{"formula": "Sb2SiTi5", "sg": "I4/mcm", "xc": "DFT-r2SCAN", "volume of the conventional unit cell [Å³]": 552.6, "number of atoms in the cell": 32}
{"formula": "C2HfN2Ti3", "sg": "P4mm", "xc": "DFT-r2SCAN", "cell volume [Å³]": 83.69, "number of formula units Z": 1, "volume per atom [Å³]": 10.46}
{"formula": "Cu2Pb3Se2Te3", "sg": "R3m", "xc": "DFT-r2SCAN", "unit-cell volume (hexagonal axes) [Å³]": 795.5, "number of atoms in the cell": 30}
{"formula": "AuCoIn", "sg": "Imma", "xc": "PET-OMat-S (machine-learned potential)", "unit cell volume (12 atoms) [Å³]": 226.0}
{"formula": "thallium phosphide (TlP)", "sg": "Pm-3m", "xc": "DFT-PBEsol", "unit cell volume (2 atoms) [Å³]": 42.44}
{"formula": "BaTaTe3", "sg": "P63/mmc", "xc": "DFT-PBEsol", "volume of the unit cell [Å³]": 310.7, "number of formula units Z": 2}
{"formula": "AlSr", "sg": "Cmcm", "xc": "AM05", "unit-cell volume (Z = 4) [Å³]": 262.5}
{"formula": "Rh6SiB3", "sg": "P21/m", "xc": "DFT-r2SCAN", "unit-cell volume (20 atoms) [Å³]": 238.0, "volume per atom [Å³]": 11.90}
{"formula": "GeSb2Zr6", "sg": "P-6", "xc": "DFT-r2SCAN", "unit cell volume [Å³]": 198.4, "number of formula units Z": 1}
{"formula": "Cu2HgS2Se2Sn", "sg": "C2", "xc": "DFT-HSE06", "volume of the conventional unit cell [Å³]": 371.0, "number of formula units Z": 2}
{"formula": "AsNV3", "sg": "Cmcm", "xc": "r2SCAN+D3(BJ)-ATM", "cell volume V [Å³]": 234.4, "number of formula units Z": 4}
{"formula": "Ag5Co", "sg": "Cmmm", "xc": "DFT-PBEsol", "remark": "not the ground state", "unit cell volume (Z = 2) [Å³]": 189.1}
{"formula": "CaNb2O6Sr", "sg": "P4/mmm", "xc": "DFT-PBEsol", "unit cell volume [Å³]": 128.0, "number of formula units Z": 1}
{"formula": "O6SbSn2Tl", "sg": "Amm2", "xc": "DFT-PBEsol", "unit cell volume (20 atoms) [Å³]": 275.7, "volume per atom [Å³]": 13.78}
{"formula": "Na3LiFeO3", "sg": "Cc", "xc": "PBE+U", "unit cell volume [Å³]": 452.2, "number of formula units Z": 4}
{"formula": "Cs2La2S3", "sg": "P-3m1", "xc": "r2SCAN+rVV10", "unit cell volume [Å³]": 256.2, "number of atoms in the cell": 7}
{"formula": "Ge2HfO6Zr", "sg": "Pm", "xc": "DFT-HSE06", "conventional cell volume [Å³]": 141.1, "number of formula units Z": 1}
{"formula": "BaH4NaRb", "sg": "I4mm", "xc": "DFT-r2SCAN", "unit-cell volume [Å³]": 264.2, "number of formula units Z": 2, "volume per atom [Å³]": 18.87}
{"formula": "EuRu4Sb12", "sg": "Im-3", "xc": "PBE+D3", "volume of the unit cell [Å³]": 799.7, "number of atoms in the cell": 34, "volume per atom [Å³]": 23.52}
{"formula": "beta-cobalt aluminide", "xc": "DFT-PBE", "unit cell volume (Z = 1) [Å³]": 23.20}
{"formula": "AuCuPdSn2", "sg": "P3m1", "xc": "PET-OMat-S (machine-learned potential)", "cell volume [Å³]": 99.04, "number of atoms in the cell": 5}
{"formula": "rock-salt scandium antimonide", "sg": "Fm-3m", "xc": "MACE-MPA-0 (machine-learned potential)", "unit cell volume (8 atoms) [Å³]": 204.5}
{"formula": "tellurium (Te)", "sg": "P3121", "xc": "DFT-PBEsol", "cell volume (3 atoms) [Å³]": 96.04}
{"formula": "AgLa2Mg4Pt", "sg": "Amm2", "xc": "r2SCAN+D3(BJ)", "unit cell volume (16 atoms) [Å³]": 381.0, "volume per atom [Å³]": 23.81}
{"formula": "Al4Ba2In3Zn", "sg": "P-4m2", "xc": "DFT-r2SCAN", "cell volume V [Å³]": 255.9, "number of atoms in the cell": 10, "volume per atom [Å³]": 25.59}
{"formula": "AlHf4Pd15", "sg": "P4/mmm", "xc": "DFT-r2SCAN", "unit cell volume [Å³]": 310.4, "number of atoms in the cell": 20, "volume per atom [Å³]": 15.52}
{"formula": "As2MnO8Ra", "sg": "C2/m", "xc": "r2SCAN+U", "unit cell volume [Å³]": 346.3, "number of formula units Z": 2}
{"formula": "CsGdHgSe3", "sg": "Cmcm", "xc": "r2SCAN0", "unit cell volume [Å³]": 773.0, "number of atoms in the cell": 24}
{"formula": "InGaPSb", "sg": "Pmm2", "xc": "MS0", "unit cell volume [Å³]": 109.1, "number of formula units Z": 1, "volume per atom [Å³]": 27.28}
{"formula": "strontium hexafluorogermanate (SrGeF6)", "sg": "Immm", "xc": "SevenNet-0 (machine-learned potential)", "volume of the unit cell [Å³]": 304.8, "number of formula units Z": 2}
{"formula": "PbCdS2", "sg": "P3m1", "xc": "PET-OMAD-S (machine-learned potential)", "unit-cell volume [Å³]": 116.7, "number of formula units Z": 1}
{"formula": "Mo2N3W", "sg": "P4/mmm", "xc": "DFT-r2SCAN", "volume of the unit cell [Å³]": 68.70, "number of atoms in the cell": 6}